Calculated properties

Mo–Ni–W metallic glass (46 at.% Mo, 27 at.% Ni and 27 at.% W) | r2SCAN (remark: a learned potential made the glass; this method failed its lab check) | thermal conductivity κ at 600 K 12.8 W m⁻¹ K⁻¹